GGA-PBEsol run on LiMnBiO [Pmma] finished: volume of the conventional unit cell = 134.6 Å³, number of atoms in the cell = 8
HISS run on In4AsBi3 [P-43m] finished: cell volume V (Z = 1) = 279.2 Å³, volume per atom = 34.90 Å³
PET-OMat-S (machine-learned potential) run on barium hafnium zirconium oxide Ba2HfZrO6 [Fm-3m] finished: volume of the unit cell = 600.3 Å³, number of formula units Z = 4
r²SCAN run on Li2CaPb intermetallic [Fm-3m] finished: unit cell volume (Z = 4) = 343.0 Å³, volume per atom = 21.44 Å³
LDA run on Sn2Ge5Si [P1] finished: unit cell volume = 200.4 Å³, number of formula units Z = 1
MACE-MPA-0+D3(BJ) (machine-learned potential) run on Hf2N2ClBr [R3m] finished: volume of the unit cell (hexagonal axes) = 314.4 Å³, number of formula units Z = 3, volume per atom = 17.47 Å³
BEEF-vdW run on Au2Br3Cl [Pm] finished: unit cell volume = 202.1 Å³, number of formula units Z = 1
r²SCANh run on magnesium hafnium ruthenium nitride Mg15Hf16RuN32 [P-4m2] finished: volume of the conventional unit cell = 706.6 Å³, number of formula units Z = 1, volume per atom = 11.04 Å³
GGA-PBEsol run on tantalum vanadium oxide TaVO5 [Cmcm] finished: cell volume = 446.7 Å³, number of formula units Z = 4
r²SCAN+rVV10 run on PbAuSe3 [I4/mcm] finished: unit cell volume = 1004 Å³, number of atoms in the cell = 40
r²SCAN+U run on Ca2Fe2O5 [Pnma] finished: cell volume V (36 atoms) = 447.8 Å³, volume per atom = 12.44 Å³
SevenNet-0 (machine-learned potential) run on cobalt nickel molybdenum oxide Co2NiMoO6 [R3] finished: cell volume V (hexagonal axes) = 323.5 Å³, number of atoms in the cell = 30